Calculated properties

trigonal Sc2CsS3 (P-3m1, trigonal) / r2SCAN / volume of the unit cell (Z = 1): 137.4 Å³
monoclinic SnTiS2Se2 (C2/m, monoclinic) / rev-vdW-DF2 (remark: doubtful: it relaxed to a cell whose proportions differ from the given one's by over 8%) / unit cell volume: 274.6 Å³ / number of atoms in the cell: 12
Au2SiTe3 (Cmc21) / r2SCAN+rVV10 / conventional cell volume (24 atoms): 718.3 Å³
BaCa2S3 (Immm) / MACE-MPA-0 (machine-learned potential) / cell volume V: 323.8 Å³ / number of atoms in the cell: 12
monoclinic Lu3GdO6 (Pm, monoclinic) / r2SCAN / volume of the conventional unit cell: 397.8 Å³ / number of atoms in the cell: 30 / volume per atom: 13.26 Å³
Ca4Al2Ge2AsP (Pm) / r2SCAN / cell volume: 242.2 Å³ / number of atoms in the cell: 10 / volume per atom: 24.22 Å³
hexagonal Co6YbGe6 (P6/mmm, hexagonal) / r2SCAN / unit-cell volume (Z = 1): 171.5 Å³
filled skutterudite Fe4BaSb12 / r2SCAN / cell volume V: 792.5 Å³ / number of formula units Z: 2
tetragonal NiNb (P4/nmm, tetragonal) / PET-OMat-S (machine-learned potential) / conventional cell volume (Z = 2): 58.78 Å³
tetragonal CuPt2Cr (P4/mmm, tetragonal) / SevenNet-l3i5 (machine-learned potential) / cell volume V (4 atoms): 54.55 Å³
orthorhombic Bi2La (Cmce, orthorhombic) / PBE+D3(BJ) / volume of the unit cell: 780.6 Å³ / number of atoms in the cell: 24
wolframite-type NbInO4 / HSEsol / cell volume V: 141.0 Å³ / number of formula units Z: 2
tetragonal Ru2Cu2O5 (P4/mmm, tetragonal) / r2SCAN / conventional cell volume (9 atoms): 119.2 Å³ / volume per atom: 13.24 Å³
trigonal Ru3MnSc2 (P-3m1, trigonal) / PBEsol / volume of the unit cell (Z = 1): 88.36 Å³
kesterite ZnCu2SiTe4 / r2SCAN+rVV10 / unit cell volume (Z = 2): 418.7 Å³
orthorhombic MoBr3 (Pmmn, orthorhombic) / vdW-DF2 / unit-cell volume: 508.3 Å³ / number of atoms in the cell: 16 / volume per atom: 31.77 Å³
monoclinic ZnCu16Sr7O24 (Cm, monoclinic) / r2SCAN+U / unit cell volume: 1252 Å³ / number of atoms in the cell: 96
Na2CdThTe4 (P2/m) / PET-MAD-S 1.6 (machine-learned potential) / cell volume V: 255.4 Å³ / number of atoms in the cell: 8
CsAsO2 (P3121) / TPSS / cell volume: 280.3 Å³ / number of atoms in the cell: 12 / volume per atom: 23.36 Å³
hexagonal TaMo2TiSe8 (P-6m2, hexagonal) / r2SCAN+rVV10 / conventional cell volume (Z = 1): 258.6 Å³ / volume per atom: 21.55 Å³
tetragonal Bi4PbSnCd2 (I-4, tetragonal) / PET-OMAD-S (machine-learned potential) / unit cell volume: 611.2 Å³ / number of formula units Z: 2
monoclinic Cu3TiO4 (P2/m, monoclinic) / r2SCAN / conventional cell volume (8 atoms): 91.91 Å³
HfTiN2 (C2/m) / r2SCAN / unit cell volume: 255.1 Å³ / number of formula units Z: 6
hexagonal CuNbSe2 (P63mc, hexagonal) / HISS / unit cell volume (Z = 2): 148.9 Å³
orthorhombic GaSe (Pnnm, orthorhombic) / PBEsol / unit-cell volume: 179.1 Å³ / number of atoms in the cell: 8 / volume per atom: 22.39 Å³
orthorhombic Co3Fe4Mn (Pmm2, orthorhombic) / HSE06 (remark: doubtful: it relaxed to a cell whose proportions differ from the given one's by over 8%) / volume of the unit cell (Z = 1): 98.02 Å³
NiRhGa2 (P4/mmm) / r2SCAN / cell volume: 51.04 Å³ / number of atoms in the cell: 4
tetragonal Ga2CdGeAs4 (I-42m, tetragonal) / MACE-MPA-0 (machine-learned potential) / unit cell volume: 401.1 Å³ / number of atoms in the cell: 16 / volume per atom: 25.07 Å³
HfPt2Se4TeS (P1) / rev-vdW-DF2 / volume of the unit cell (18 atoms): 417.6 Å³
Sn2GeSi (C2) / HISS / unit cell volume: 433.3 Å³ / number of formula units Z: 4
tetragonal Mg2SiS4 (I-42m, tetragonal) / r2SCAN+rVV10 / cell volume V (14 atoms): 322.4 Å³ / volume per atom: 23.03 Å³
tetragonal TaTi2Ge (P4/mmm, tetragonal) / r2SCAN / cell volume: 65.37 Å³ / number of atoms in the cell: 4